Computed values

DFT (LDA) run on Pd3Ti4V in P4/mmm, (110)-oriented surface, 8.1 Å slab (remark: doubtful: it includes the strain energy of another functional's geometry) finished: surface formation energy = 2.34 J m⁻²
DFT-r2SCAN run on SnGe4Si3 in P-43m, (311) surface (remark: may be polar) finished: surface formation energy = 1.10 J m⁻²
r2SCAN+rVV10 run on HgNa2SiTe4 in I-4, (301)-oriented surface (remark: perhaps lowered by a distortion) finished: surface formation energy = 0.27 J m⁻²
PET-OMat-S (machine-learned potential) run on ordered RbCl0.2I0.8 in Immm, (100)-oriented surface, 10.0 Å slab finished: surface formation energy = 0.15 J m⁻²
DFT-r2SCAN run on BeP2Sn in I-42d, (116)-oriented surface finished: surface formation energy = 1.07 J m⁻²
DFT-r2SCAN run on BaCu2GeS4 in P3121, (10-10) surface finished: surface formation energy = 0.57 J m⁻²
DFT-r2SCAN run on Ti3Pd2AuBN2 in P-3m1, (0001) surface finished: surface formation energy = 1.00 J m⁻²
r2SCAN+rVV10 run on AgSe4Sn2Y in P2/m, (100)-oriented surface, half a layer of AgSn termination above 2 Se finished: surface formation energy = 0.38 J m⁻²
DFT-r2SCAN run on Ag2Se3Si in P21/c, (001)-oriented surface finished: surface formation energy = 0.18 J m⁻²
DFT-r2SCAN run on Ga3GeMgN5 in C2221, (111)-oriented surface (remark: may be polar) finished: surface formation energy = 2.24 J m⁻²
r2SCAN+rVV10 run on InAlS3 in P61, (11-21) surface (remark: may be polar) finished: surface formation energy = 0.69 J m⁻²
DFT-r2SCAN run on ZrSi2 in Cmcm, (001) surface, ending in ZrSi2 over ZrSi2 finished: surface formation energy = 1.53 J m⁻²
r2SCAN+rVV10 run on HgTeSe2 in P21, (010) surface (remark: may be polar) finished: surface formation energy = 0.34 J m⁻²
DFT-r2SCAN run on NaSrP in P4/nmm, (110) surface finished: surface formation energy = 0.60 J m⁻²
r2SCAN+rVV10 run on ordered Mg0.75Zn0.25Te in I-42m, (102)-oriented surface finished: surface formation energy = 0.46 J m⁻²
DFT-r2SCAN run on AuHf2 in I4/mmm, (105)-oriented surface finished: surface formation energy = 1.88 J m⁻²
DFT-r2SCAN run on AlBe2CuS4 in I-4, (102)-oriented surface finished: surface formation energy = 0.68 J m⁻²
DFT-r2SCAN run on Sc2TiO5 in Cmcm, (110) surface finished: surface formation energy = 0.88 J m⁻²
r2SCAN+rVV10 run on La3Dy3Cu2Si2S14 in P3, (10-10) surface finished: surface formation energy = 0.82 J m⁻²
r2SCAN+rVV10 run on BrCl2I3NbTl in P1, (01-1)-oriented surface finished: surface formation energy = 0.17 J m⁻²
DFT-r2SCAN run on Ge7Ru3 in Im-3m, (321)-oriented surface finished: surface formation energy = 1.32 J m⁻²
HSE12s run on LuFe2Si2 in I4/mmm, (100) surface, 3.9 Å film (remark: doubtful: it includes the strain energy of another functional's geometry) finished: surface formation energy = 0.37 J m⁻²
DFT-r2SCAN run on TaNbO4 in I41, (100) surface finished: surface formation energy = 1.34 J m⁻²
r2SCAN+rVV10 run on BiCdRbTe3 in Cmcm, (021)-oriented surface finished: surface formation energy = 0.34 J m⁻²